According to DFT (PBEsol), LaY₂AlO₆ [R3] has a volume of the unit cell (hexagonal axes) of 400.6 Å³ and a number of atoms in the cell of 30.
According to SevenNet-0 (machine-learned potential), BaRh₂Mg₃ [P6/mmm] (remark: doubtful: it relaxed to a cell whose proportions differ from the given one's by over 8%) has a unit-cell volume (Z = 1) of 134.4 Å³.
According to HSE12+SOC, VAu [P2₁/m] has a volume of the conventional unit cell of 60.91 Å³ and a number of formula units Z of 2.
According to r2SCAN meta-GGA, BaMo2O6 [Cmce] has a volume of the conventional unit cell (Z = 8) of 1004 Å³ and a volume per atom of 13.95 Å³.
At the EAM (force field) level, D019 MoCo₃ shows a unit cell volume (Z = 2) of 97.70 Å³.
According to r2SCAN meta-GGA, SrNi6Ge4 [P-6m2] has a cell volume V (11 atoms) of 153.0 Å³.
According to r2SCAN meta-GGA, CdZn3S2Te2 [Cmm2] has a unit cell volume of 404.4 Å³, a number of atoms in the cell of 16 and a volume per atom of 25.27 Å³.
At the r2SCAN meta-GGA level, Ti₄PdNi₃Si₄ [Pm] shows a unit cell volume of 160.8 Å³ and a number of atoms in the cell of 12.
At the DFT (PBEsol) level, ordered Ba₀.₅Sr₀.₅InAlTe₄ [P422] shows a volume of the conventional unit cell of 487.5 Å³ and a number of atoms in the cell of 14.
At the PET-OMat-S (machine-learned potential) level, Al₃PAs₂ [P3m1] shows a cell volume V of 271.5 Å³, a number of formula units Z of 2 and a volume per atom of 22.62 Å³.
According to r2SCAN meta-GGA, RaSnCl6 [R-3] has a cell volume (hexagonal axes, 24 atoms) of 654.5 Å³.
At the r2SCAN meta-GGA level, Sr₂Ca₂Fe₄O₉ [I4/mmm] shows a unit cell volume (34 atoms) of 429.4 Å³.
According to r2SCAN meta-GGA, UIr₃B₂ [P6/mmm] has a unit-cell volume of 81.12 Å³ and a number of atoms in the cell of 6.
At the r2SCAN meta-GGA level, CsK2Ho(PO4)2 [P-3m1] shows a cell volume (Z = 1) of 219.8 Å³ and a volume per atom of 15.70 Å³.
According to Stillinger-Weber (force field), HgZn₂Se₂Te [P3m1] has a conventional cell volume (6 atoms) of 157.4 Å³ and a volume per atom of 26.23 Å³.
At the TM level, Zr₂HgGa [P4/mmm] shows a volume of the unit cell (Z = 1) of 77.95 Å³ and a volume per atom of 19.49 Å³.